First-principles data

With r²SCAN with HSE06 band edges, we obtain for Cs vacancy in CsNaTiO3 (Cmcm) (remark: further charges may be stable) a ZPL energy for electron capture by the 0 charge state of 4.30 eV, a Franck–Condon shift for electron capture at charge 0 of 0.96 eV, an average phonon energy for electron capture in charge state 0 of 58 meV, a lower-bound estimate of the Huang–Rhys parameter S for electron trapping in charge state 0 of 16.5, a classical electron capture barrier for charge state 0 of 2.89 eV and a PL band maximum ħω_max for radiative capture of a CBM electron in charge state 0 of 3.34 eV.

With r²SCAN with HSE06 band edges, we obtain for P on C's site in Ho2Si4CN6 (P21/c) (remark: further charges may be stable) a zero-phonon transition energy for hole capture by the q = 0 defect of 3.80 eV, a relaxation energy E_rel (hole capture, initial charge 0) of 0.65 eV, a mean phonon energy Eph for capture of a hole by the 0 charge state of 61 meV, a HR factor S, lower limit (h⁺ capture, charge state 0) of 10.6, a classical NMP hole-capture barrier (initial charge state 0) of 3.82 eV and an emission maximum assuming radiative hole capture by a center of charge 0 of 3.15 eV.

Calculations on As on Si's site in KSi2P3 (C2/c) (site 8f at 0.22 0.44 0.63) with r²SCAN with HSE06 band edges yield a zero-phonon transition energy for hole capture by the q = 0 defect of 1.39 eV, a relaxation energy E_rel (hole capture, initial charge 0) of 0.16 eV, a mean phonon energy Eph for capture of a hole by the 0 charge state of 40 meV, a HR factor S, lower limit (h⁺ capture, charge state 0) of 3.9, a classical NMP hole-capture barrier (initial charge state 0) of 2.41 eV and an emission maximum assuming radiative hole capture by a center of charge 0 of 1.23 eV.

Calculations on an O self-interstitial in theta-aluminum oxide (No. 12) with r²SCAN with HSE06 band edges (remark: further charges may be stable) yield a ZPL energy for electron capture by the 0 charge state of 3.37 eV, a Franck–Condon shift for electron capture at charge 0 of 3.01 eV, an average phonon energy for electron capture in charge state 0 of 94 meV, a lower-bound estimate of the Huang–Rhys parameter S for electron trapping in charge state 0 of 31.9 and a classical electron capture barrier for charge state 0 of 0.01 eV.

Calculations on interstitial In in wolframite-type InVO4 (P2/c) with r²SCAN with HSE06 band edges (remark: further charges may be stable) yield a zero-phonon transition energy for hole capture by the q = +2 defect of 2.08 eV, a relaxation energy E_rel (hole capture, initial charge +2) of 0.45 eV, a mean phonon energy Eph for capture of a hole by the +2 charge state of 73 meV, a HR factor S, lower limit (h⁺ capture, charge state +2) of 6.1, a classical NMP hole-capture barrier (initial charge state +2) of 1.49 eV and an emission maximum assuming radiative hole capture by a center of charge +2 of 1.63 eV.

With r²SCAN with HSE06 band edges, we obtain for interstitial H in GaAlP2 (I-42d) a ZPL energy for electron capture by the 0 charge state of 1.55 eV, a Franck–Condon shift for electron capture at charge 0 of 0.79 eV, an average phonon energy for electron capture in charge state 0 of 61 meV, a lower-bound estimate of the Huang–Rhys parameter S for electron trapping in charge state 0 of 13.1, a classical electron capture barrier for charge state 0 of 0.18 eV and a PL band maximum ħω_max for radiative capture of a CBM electron in charge state 0 of 0.76 eV.

Calculations on Zr incorporated on the Tb sublattice in orthorhombic Sr2TbAlSe5 (No. 36) with r²SCAN+rVV10 with HSE06 band edges (remark: further charges may be stable) yield a zero-phonon transition energy for hole capture by the q = 0 defect of 1.77 eV, a relaxation energy E_rel (hole capture, initial charge 0) of 0.34 eV, a mean phonon energy Eph for capture of a hole by the 0 charge state of 22 meV, a HR factor S, lower limit (h⁺ capture, charge state 0) of 15.0, a classical NMP hole-capture barrier (initial charge state 0) of 1.52 eV and an emission maximum assuming radiative hole capture by a center of charge 0 of 1.43 eV.

With r²SCAN with HSE06 band edges, we obtain for S incorporated on the Se sublattice in pyrite-type iron diselenide a zero-phonon transition energy for hole capture by the q = 0 defect of 1.21 eV, a relaxation energy E_rel (hole capture, initial charge 0) of 0.10 eV, a mean phonon energy Eph for capture of a hole by the 0 charge state of 26 meV, a HR factor S, lower limit (h⁺ capture, charge state 0) of 3.9, a classical NMP hole-capture barrier (initial charge state 0) of 3.01 eV and an emission maximum assuming radiative hole capture by a center of charge 0 of 1.11 eV.

Calculations on Li incorporated on the Ca sublattice in K2NiF4-type calcium orthogermanate (No. 139) with r²SCAN with HSE06 band edges yield a ZPL energy for electron capture by the 0 charge state of 4.03 eV, a Franck–Condon shift for electron capture at charge 0 of 1.43 eV, an average phonon energy for electron capture in charge state 0 of 59 meV, a classical electron capture barrier for charge state 0 of 1.19 eV, a PL band maximum ħω_max for radiative capture of a CBM electron in charge state 0 of 2.60 eV and a FWHM at 300 K of the luminescence from electron capture by a centre of charge 0 of 0.76 eV.

Calculations on F on O's site in BaSbO2Cl (Cmcm) with r²SCAN with HSE06 band edges (remark: further charges may be stable) yield a zero-phonon transition energy for hole capture by the q = -1 defect of 2.58 eV, a relaxation energy E_rel (hole capture, initial charge -1) of 1.56 eV, an emission maximum assuming radiative hole capture by a center of charge -1 of 1.02 eV and a PL band width W(300 K) for hole capture by the -1 state of 0.70 eV.

With r²SCAN with HSE06 band edges, we obtain for Mn on Ti's site in Bi12TiO20 (I23) a zero-phonon transition energy for hole capture by the q = -2 defect of 2.11 eV.

Calculations on a W antisite on the N site in orthorhombic Sr3WN4 (No. 31) (Wyckoff position 4b at (0.2, 0.69, 0.55)) with r²SCAN with HSE06 band edges (remark: further charges may be stable) yield a ZPL energy for electron capture by the +2 charge state of 1.86 eV, a Franck–Condon shift for electron capture at charge +2 of 0.69 eV, an average phonon energy for electron capture in charge state +2 of 40 meV, a lower-bound estimate of the Huang–Rhys parameter S for electron trapping in charge state +2 of 17.1, a classical electron capture barrier for charge state +2 of 0.49 eV and a PL band maximum ħω_max for radiative capture of a CBM electron in charge state +2 of 1.16 eV.

With r²SCAN with HSE06 band edges, we obtain for Tm incorporated on the Li sublattice in orthorhombic K2LiAlP2 (No. 72) a zero-phonon transition energy for hole capture by the q = +1 defect of 1.62 eV, a relaxation energy E_rel (hole capture, initial charge +1) of 0.18 eV, an emission maximum assuming radiative hole capture by a center of charge +1 of 1.44 eV and a PL band width W(300 K) for hole capture by the +1 state of 0.23 eV.

Calculations on vanadium incorporated on the W sublattice in 2H-tungsten diselenide with HSE06 hybrid DFT yield a ZPL energy for electron capture by the 0 charge state of 1.18 eV, a Franck–Condon shift for electron capture at charge 0 of 0.01 eV, a PL band maximum ħω_max for radiative capture of a CBM electron in charge state 0 of 1.17 eV and a FWHM at 300 K of the luminescence from electron capture by a centre of charge 0 of 0.06 eV.

With r²SCAN with HSE06 band edges, we obtain for a S vacancy defect in orthorhombic Mg2ZnSe2S (No. 36) a zero-phonon transition energy for hole capture by the q = +1 defect of 1.90 eV, a relaxation energy E_rel (hole capture, initial charge +1) of 1.19 eV, a mean phonon energy Eph for capture of a hole by the +1 charge state of 21 meV, a HR factor S, lower limit (h⁺ capture, charge state +1) of 55.5, a classical NMP hole-capture barrier (initial charge state +1) of 0.11 eV and an emission maximum assuming radiative hole capture by a center of charge +1 of 0.72 eV.

Calculations on a Te self-interstitial in triclinic Te2O3F2 (No. 2) with r²SCAN+rVV10 with HSE06 band edges (remark: further charges may be stable) yield a zero-phonon transition energy for hole capture by the q = +1 defect of 2.72 eV, a relaxation energy E_rel (hole capture, initial charge +1) of 0.87 eV, a mean phonon energy Eph for capture of a hole by the +1 charge state of 38 meV, a HR factor S, lower limit (h⁺ capture, charge state +1) of 22.8 and an emission maximum assuming radiative hole capture by a center of charge +1 of 1.85 eV.

With r²SCAN with HSE06 band edges, we obtain for a Be vacancy defect in tetragonal HgBeSe2 (No. 122) a ZPL energy for electron capture by the 0 charge state of 1.03 eV, a Franck–Condon shift for electron capture at charge 0 of 1.44 eV, an average phonon energy for electron capture in charge state 0 of 15 meV, a lower-bound estimate of the Huang–Rhys parameter S for electron trapping in charge state 0 of 93.7 and a classical electron capture barrier for charge state 0 of 0.03 eV.

Calculations on C incorporated on the N sublattice in cubic Zn4P6N12S (No. 217) with r²SCAN with HSE06 band edges yield a ZPL energy for electron capture by the 0 charge state of 3.31 eV, a Franck–Condon shift for electron capture at charge 0 of 0.78 eV, an average phonon energy for electron capture in charge state 0 of 97 meV, a lower-bound estimate of the Huang–Rhys parameter S for electron trapping in charge state 0 of 8.1, a classical electron capture barrier for charge state 0 of 2.06 eV and a PL band maximum ħω_max for radiative capture of a CBM electron in charge state 0 of 2.53 eV.

With r²SCAN+rVV10 with HSE06 band edges, we obtain for P incorporated on the S sublattice in rhombohedral platinum disulfide (No. 166) a ZPL energy for electron capture by the 0 charge state of 1.05 eV, a Franck–Condon shift for electron capture at charge 0 of 0.18 eV, an average phonon energy for electron capture in charge state 0 of 36 meV, a lower-bound estimate of the Huang–Rhys parameter S for electron trapping in charge state 0 of 5.2, a classical electron capture barrier for charge state 0 of 1.02 eV and a PL band maximum ħω_max for radiative capture of a CBM electron in charge state 0 of 0.86 eV.

With r²SCAN+rVV10 with HSE06 band edges, we obtain for a Se self-interstitial in hexagonal ordered W0.875Mo0.125Se2 (No. 187) (remark: further charges may be stable) a zero-phonon transition energy for hole capture by the q = -2 defect of 1.15 eV, a relaxation energy E_rel (hole capture, initial charge -2) of 0.13 eV, a mean phonon energy Eph for capture of a hole by the -2 charge state of 14 meV, a classical NMP hole-capture barrier (initial charge state -2) of 1.95 eV, an emission maximum assuming radiative hole capture by a center of charge -2 of 1.02 eV and a PL band width W(300 K) for hole capture by the -2 state of 0.20 eV.

Calculations on Mg incorporated on the Ga sublattice in monoclinic Ga2Si2O7 (No. 14) with r²SCAN with HSE06 band edges yield a ZPL energy for electron capture by the 0 charge state of 4.27 eV, a Franck–Condon shift for electron capture at charge 0 of 1.56 eV, an average phonon energy for electron capture in charge state 0 of 73 meV, a lower-bound estimate of the Huang–Rhys parameter S for electron trapping in charge state 0 of 21.4, a classical electron capture barrier for charge state 0 of 1.18 eV and a PL band maximum ħω_max for radiative capture of a CBM electron in charge state 0 of 2.71 eV.

Calculations on Nb on Ti's site in SrTiSiO5 (C2/c) with r²SCAN with HSE06 band edges (remark: further charges may be stable) yield a zero-phonon transition energy for hole capture by the q = 0 defect of 3.59 eV, a relaxation energy E_rel (hole capture, initial charge 0) of 0.92 eV, a mean phonon energy Eph for capture of a hole by the 0 charge state of 93 meV, a HR factor S, lower limit (h⁺ capture, charge state 0) of 10.0 and an emission maximum assuming radiative hole capture by a center of charge 0 of 2.67 eV.

Calculations on a Se vacancy defect in trigonal tungsten sulfoselenide (No. 164) (2d site at (1/3, 2/3, 0.44)) with r²SCAN+rVV10 with HSE06 band edges yield a zero-phonon transition energy for hole capture by the q = -2 defect of 0.97 eV, a relaxation energy E_rel (hole capture, initial charge -2) of 0.04 eV, an emission maximum assuming radiative hole capture by a center of charge -2 of 0.93 eV and a PL band width W(300 K) for hole capture by the -2 state of 0.10 eV.

With HSE06 hybrid DFT, we obtain for Fe incorporated on the Si sublattice in hexagonal BaSi4O9 (No. 188) (on the 2c lattice site with fractional coordinates 1/3, 2/3, 0) a zero-phonon transition energy for hole capture by the q = -2 defect of 5.29 eV, a relaxation energy E_rel (hole capture, initial charge -2) of 1.29 eV, a mean phonon energy Eph for capture of a hole by the -2 charge state of 87 meV, a HR factor S, lower limit (h⁺ capture, charge state -2) of 14.8, a classical NMP hole-capture barrier (initial charge state -2) of 3.12 eV and an emission maximum assuming radiative hole capture by a center of charge -2 of 4.01 eV.

Calculations on Li on Zn's site in MgZnS2 (Pmc21) with r²SCAN with HSE06 band edges yield a ZPL energy for electron capture by the 0 charge state of 3.10 eV, a Franck–Condon shift for electron capture at charge 0 of 0.64 eV, an average phonon energy for electron capture in charge state 0 of 32 meV, a lower-bound estimate of the Huang–Rhys parameter S for electron trapping in charge state 0 of 19.9, a classical electron capture barrier for charge state 0 of 2.36 eV and a PL band maximum ħω_max for radiative capture of a CBM electron in charge state 0 of 2.46 eV.

Calculations on B incorporated on the Si sublattice in cubic Ca3Al2Si3O12 (No. 230) with r²SCAN with HSE06 band edges (remark: further charges may be stable) yield a ZPL energy for electron capture by the 0 charge state of 5.18 eV, a Franck–Condon shift for electron capture at charge 0 of 1.52 eV, an average phonon energy for electron capture in charge state 0 of 79 meV, a lower-bound estimate of the Huang–Rhys parameter S for electron trapping in charge state 0 of 19.3, a classical electron capture barrier for charge state 0 of 2.21 eV and a PL band maximum ħω_max for radiative capture of a CBM electron in charge state 0 of 3.67 eV.

With r²SCAN with HSE06 band edges, we obtain for Cl incorporated on the O sublattice in monoclinic Sr2P6O17 (No. 4) (Wyck. 2a, frac. coords. 0.46 0.52 0.56) a zero-phonon transition energy for hole capture by the q = -1 defect of 3.82 eV, a relaxation energy E_rel (hole capture, initial charge -1) of 1.74 eV, a mean phonon energy Eph for capture of a hole by the -1 charge state of 55 meV, a classical NMP hole-capture barrier (initial charge state -1) of 0.63 eV, an emission maximum assuming radiative hole capture by a center of charge -1 of 2.09 eV and a PL band width W(300 K) for hole capture by the -1 state of 0.82 eV.

With r²SCAN with HSE06 band edges, we obtain for N on O's site in KNd(SO4)2·H2O (P21/c) (site 4e at 0.3 0.54 0.53) a ZPL energy for electron capture by the 0 charge state of 4.01 eV, a Franck–Condon shift for electron capture at charge 0 of 1.59 eV, an average phonon energy for electron capture in charge state 0 of 67 meV, a lower-bound estimate of the Huang–Rhys parameter S for electron trapping in charge state 0 of 23.8, a classical electron capture barrier for charge state 0 of 0.92 eV and a PL band maximum ħω_max for radiative capture of a CBM electron in charge state 0 of 2.42 eV.

Calculations on N incorporated on the O sublattice in hexagonal Tb3WO6(BO3) (No. 173) (Wyckoff position 6c at (0.13, 0.62, 0.22)) with r²SCAN with HSE06 band edges yield a ZPL energy for electron capture by the 0 charge state of 2.89 eV, a Franck–Condon shift for electron capture at charge 0 of 1.31 eV, an average phonon energy for electron capture in charge state 0 of 53 meV, a lower-bound estimate of the Huang–Rhys parameter S for electron trapping in charge state 0 of 24.6, a classical electron capture barrier for charge state 0 of 0.48 eV and a PL band maximum ħω_max for radiative capture of a CBM electron in charge state 0 of 1.58 eV.

With r²SCAN+rVV10 with HSE06 band edges, we obtain for P vacancy in BaCaMgSbP (Cmc21) a zero-phonon transition energy for hole capture by the q = 0 defect of 1.06 eV, a relaxation energy E_rel (hole capture, initial charge 0) of 0.22 eV, a mean phonon energy Eph for capture of a hole by the 0 charge state of 25 meV, a HR factor S, lower limit (h⁺ capture, charge state 0) of 8.6, a classical NMP hole-capture barrier (initial charge state 0) of 0.83 eV and an emission maximum assuming radiative hole capture by a center of charge 0 of 0.85 eV.

With r²SCAN with HSE06 band edges, we obtain for Tb on Cd's site in K2Cd(SeO3)2 (R-3m) a zero-phonon transition energy for hole capture by the q = -1 defect of 3.89 eV, a relaxation energy E_rel (hole capture, initial charge -1) of 1.29 eV, a mean phonon energy Eph for capture of a hole by the -1 charge state of 44 meV, a HR factor S, lower limit (h⁺ capture, charge state -1) of 29.0, a classical NMP hole-capture barrier (initial charge state -1) of 1.32 eV and an emission maximum assuming radiative hole capture by a center of charge -1 of 2.60 eV.

Calculations on Li incorporated on the Sr sublattice in orthorhombic strontium hydroxide (No. 62) with r²SCAN with HSE06 band edges (remark: further charges may be stable) yield a ZPL energy for electron capture by the 0 charge state of 4.09 eV, a Franck–Condon shift for electron capture at charge 0 of 1.75 eV, an average phonon energy for electron capture in charge state 0 of 106 meV, a classical electron capture barrier for charge state 0 of 0.78 eV, a PL band maximum ħω_max for radiative capture of a CBM electron in charge state 0 of 2.34 eV and a FWHM at 300 K of the luminescence from electron capture by a centre of charge 0 of 1.03 eV.